DFT results

an orthorhombic WGd₂O₆(120) slab (#19) (terminated by half a plane of O, with half a plane of O and O beneath) was studied in r²SCAN, where its perpendicular relaxation of the outermost oxygen atoms away from the slab's central plane equals -0.05 Å.
a tetragonal Ti₃P(110) slab (#86) (terminated by 2 Ti, with TiP beneath) was studied in r²SCAN, where its perpendicular relaxation of the outermost titanium atoms away from the slab's central plane equals -0.19 Å.
Within r²SCAN, the (101) surface of SrAg2Ge2 (I4/mmm) (ending in half a plane of Sr over Ag) is found to have a perpendicular relaxation of the outermost strontium atoms away from the slab's central plane of -0.31 Å.
a monoclinic Bi₃ScBa₃(001) slab (#14) (Ba-terminated, with Bi beneath) was studied in r²SCAN+rVV10, where its perpendicular relaxation of the outermost barium atoms away from the slab's central plane equals -0.12 Å.
Within r²SCAN, a tetragonal OsPrPO(101) slab (#129) (P-terminated, with OsO beneath) is found to have a perpendicular relaxation of the outermost phosphorus atoms away from the slab's central plane of -0.09 Å.
The (001) surface of V2O3(OH)2 (C2/m) (ending in H over O) was studied in r²SCAN+U+rVV10, where its perpendicular relaxation of the outermost hydrogen atoms away from the slab's central plane equals -0.15 Å.
Within r²SCAN, the (100) surface of V7Al45 (C2/m) (ending in half a plane of V over Al) is found to have a perpendicular relaxation of the outermost vanadium atoms away from the slab's central plane of -0.07 Å.
an orthorhombic InScO₃(100) slab (#62) (terminated by 2 O, with O beneath) was studied in r²SCAN, where its perpendicular relaxation of the outermost oxygen atoms away from the slab's central plane equals -0.27 Å.